Computed values

r2SCAN+rVV10 predicts that rhombohedral As(0001)/cubic BN(110) has a shortest interfacial contact distance of 3.39 Å and an interface dipole of 0.16 eV.

r2SCAN+rVV10 gives Pm-3m ScAl3(110) on C2/m PaOBr3(001) a shortest interfacial contact distance of 2.57 Å and an interface dipole of -1.78 eV.